Simulation summary

Calculations on the interface between Sb (0001) and Mo2N (001) (anti-anatase type) with r2SCAN+rVV10 yield a work of interfacial separation per unit area of 1.41 J/m^2, a Young contact angle θY of 0 degrees and an interfacial distance of 2.35 angstrom.
Calculations on P42/mnm IrO2(100) on I4/mcm Ir3Si(001), fit 2 with r2SCAN+rVV10 yield an interface separation energy of 3.52 J/m^2, a minimum interfacial distance of 1.67 angstrom and a work function of the film minus that of the substrate of 1.28 eV.
With r2SCAN+rVV10, we obtain for a film of HoS (100) [Fm-3m] on LaSe (100) [Fm-3m] an interface separation energy of 0.71 J/m^2, a minimum interfacial distance of 3.03 angstrom and a work function of the film minus that of the substrate of -0.02 eV.
Calculations on the interface between CoAl (110) and Si2N2O (110) (sinoite type) with r2SCAN+rVV10 (remark: this method failed its lab check) yield a work of interfacial separation per unit area of 1.87 J/m^2, a W_adh (upper limit 2 × metal surface energy) of 1.87 J/m^2 and a Young contact angle θY of 107 degrees.
Calculations on a film of CdSe (10-10) [P63mc] on SrSiO3 (10-1) [C2/c] with r2SCAN+rVV10 yield an interface separation energy of 0.520 J/m^2, a minimum interfacial distance of 2.18 angstrom and an interface dipole of 0.441 eV.
Calculations on a film of Co (0001) [P63/mmc] on TiSi (001) [Pnma] with r2SCAN+rVV10 yield an interface separation energy of 3.43 J/m^2, a minimum interfacial distance of 2.24 angstrom and a work function of the film minus that of the substrate of 1.11 eV.
Calculations on a film of RbN3 (001) [I4/mcm] on CaCl2 (010) [Pnnm] with r2SCAN+rVV10 yield an interface separation energy of 0.69 J/m^2, a minimum interfacial distance of 2.41 angstrom and an interface dipole of -0.54 eV.
Calculations on Pm-3m ScRh3(100) on P4/mmm Ba2Nb5O9(001) with r2SCAN+rVV10 yield an interface separation energy of 2.14 J/m^2, a minimum interfacial distance of 2.33 angstrom and a work function of the film minus that of the substrate of 1.94 eV.
Calculations on a film of ThSe2 (100) [Pnma] on InP (110) [F-43m] with r2SCAN+rVV10 yield an interface separation energy of 0.540 J/m^2, a minimum interfacial distance of 2.27 angstrom and an interface dipole of 0.449 eV.
Calculations on Im-3m Ta(111) on I41/a BaMoO4(001) with r2SCAN+rVV10 (remark: this method failed a lab check: work of separation) yield an interface separation energy of 2.22 J/m^2.
With r2SCAN+rVV10, we obtain for a film of PtCoO2 (01-12) [R-3m] on Cu (100) [Fm-3m], fit 4 an interface separation energy of 2.47 J/m^2, a minimum interfacial distance of 1.92 angstrom and a work function of the film minus that of the substrate of 0.440 eV.
Calculations on a film of Cs (110) [Im-3m] on LaAlO3 (110) [Pm-3m] with r2SCAN+rVV10 (remark: this method failed a lab check: work of separation) yield an interface separation energy of 0.51 J/m^2.
With r2SCAN+rVV10, we obtain for P63/mmc Zr(0001) on Fm-3m GeTe(111) (remark: this method failed a lab check: work of separation) an interface separation energy of 2.50 J/m^2.
Calculations on P6/mmm Li3N(10-10) on P-3m1 BaMg2P2(0001) with r2SCAN+rVV10 yield an interface separation energy of 1.36 J/m^2, a minimum interfacial distance of 2.08 angstrom and an interface dipole of -1.35 eV.
Calculations on a film of Lu (10-11) [P63/mmc] on GaTe (20-1) [C2/m] with r2SCAN+rVV10 (remark: this method failed a lab check: work of separation) yield an interface separation energy of 1.71 J/m^2.
Calculations on a film of ZrSe3 (001) [P21/m] on ZnGeP2 (110) [I-42d] with r2SCAN+rVV10 yield an interface separation energy of 0.34 J/m^2, a minimum interfacial distance of 3.09 angstrom and an interface dipole of -0.50 eV.